Task: estimate the GGA-PBEsol result for FeCo$_{4}$Pt$_{6}$Ni [Pmm2, No. 25] (remark: another spin order may be lower).
Answer: net magnetisation per formula unit 13.20 Bohr magnetons

Task: estimate the r²SCAN result for Ba$_{3}$Ga$_{3}$PaGe$_{2}$O$_{14}$ [P321, No. 150].
Answer: net magnetic moment 0.00 μB/formula unit

Q: What does r²SCAN give for ZnP2H4 [I-42d]?
A: The net magnetic moment is 0.00 μB per formula unit.

Task: estimate the r²SCAN+U result for Sr$_{3}$LaFe$_{2}$O$_{8}$ [Amm2, No. 38].
Answer: net moment per formula unit 0.00 μB

Task: estimate the r²SCAN+rVV10 result for CsPd$_{2}$P$_{2}$ [C2/m, No. 12].
Answer: net moment 0.00 μB/formula unit

Q: What does r²SCAN+U+rVV10 give for Rb$_{2}$FeI$_{4}$ [P2$_{1}$, No. 4]?
A: The total spin moment is 0.00 μB per formula unit.

Task: estimate the r²SCAN result for Y4Pt [I4/m].
Answer: net moment 0.00 μB/formula unit

Task: estimate the r²SCAN+U result for SrNiSi2O6 [I4/m].
Answer: total spin moment per formula unit 2.0 μB